DFT results

Crystal; Space group; Theory; Maximum theoretical PV efficiency for a 0.5-micrometer-thick absorber (direct absorption only) [%]
orthorhombic O8P2Ta; Pnma, No. 62; r²SCAN shifted to the HSE06 gap; 30.9